Computed values

Crystal  Symmetry  Method  Remark  Result
AuAlS2  R-3m  r2SCAN+rVV10  -  unit-cell volume (hexagonal axes, 12 atoms) 229.4 Å³; volume per atom 19.12 Å³
tetragonal SnCu  I4/mmm, No. 139  DFT-PBEsol  -  volume of the unit cell 151.0 Å³; number of formula units Z 4
triclinic As9Se2S4  P-1, No. 2  rev-vdW-DF2  -  cell volume (15 atoms) 315.6 Å³
LiAlO2  P41212  vdW-DF-cx  -  unit cell volume 169.8 Å³; number of formula units Z 4
monoclinic C8H16  P2_1/c, No. 14  r2SCAN+rVV10  -  unit-cell volume (Z = 2) 350.4 Å³
tetragonal Tl2Rh4Mg3H  I4/mmm, No. 139  DFT-PBEsol  -  unit cell volume (Z = 2) 309.2 Å³
cubic Rb4Br3F  Pm-3m, No. 221  PET-OMAD-S (machine-learned potential)  -  volume of the conventional unit cell (Z = 1) 295.7 Å³; volume per atom 36.96 Å³
orthorhombic GeNb3C3Sn  Amm2, No. 38  PET-MAD-S 1.6 (machine-learned potential)  -  unit-cell volume 273.6 Å³; number of formula units Z 2; volume per atom 17.10 Å³
Cd3ZnS3Se  R3m  DFT (LDA)  -  volume of the unit cell (hexagonal axes) 558.1 Å³; number of atoms in the cell 24
γ′-Co3Ti  -  PET-OMat-S (machine-learned potential)  -  volume of the unit cell (4 atoms) 45.64 Å³; volume per atom 11.41 Å³
MgMnScO4  P4/nmm  r2SCAN+U  -  unit cell volume (Z = 2) 151.2 Å³
cubic barium silicofluoride  Fm-3m, No. 225  vdW-DF-cx  -  unit cell volume (32 atoms) 632.3 Å³; volume per atom 19.76 Å³
orthorhombic Gd2NaTe3  Immm, No. 71  DFT-r2SCAN  -  unit cell volume 371.4 Å³; number of atoms in the cell 12
tetragonal InMgLa6  P4/mmm, No. 123  DFT-r2SCAN  -  unit-cell volume 282.6 Å³; number of atoms in the cell 8
T2-Al2MgC2  -  DFT-PBEsol  -  volume of the conventional unit cell 56.98 Å³; number of atoms in the cell 5
monoclinic IrMn3Sc2  C2/m, No. 12  DFT-r2SCAN  -  volume of the conventional unit cell 195.4 Å³; number of formula units Z 2
Ba4NiBiO8  Cmmm  DFT-PBEsol  -  volume of the conventional unit cell (28 atoms) 438.4 Å³; volume per atom 15.66 Å³
tetragonal Cu2TiY  P4/mmm, No. 123  HSE12s  doubtful  unit cell volume 72.86 Å³; number of atoms in the cell 4; volume per atom 18.22 Å³
rhombohedral LaGaO3  R-3c  DFT (LDA)  -  unit-cell volume (hexagonal axes) 340.3 Å³; number of atoms in the cell 30
rhombohedral Be49C17N10  R3m, No. 160  DFT-r2SCAN  -  unit cell volume (hexagonal axes) 1546 Å³; number of atoms in the cell 228; volume per atom 6.780 Å³
rhombohedral Ga2CuCa3P3S  R3m, No. 160  DFT-r2SCAN  -  volume of the conventional unit cell (hexagonal axes, 30 atoms) 619.8 Å³
cubic Ge2Si  Fm-3m, No. 225  DFT-PBEsol  -  volume of the conventional unit cell 229.2 Å³; number of formula units Z 4
LaCoGe  P4/nmm  DFT-r2SCAN  doubtful: it relaxed to a cell whose proportions differ from the given one's by over 8%  unit cell volume 126.7 Å³; number of formula units Z 2
V2Ag3Sb4  P63/mmc  DFT-r2SCAN  -  volume of the unit cell 382.7 Å³; number of atoms in the cell 18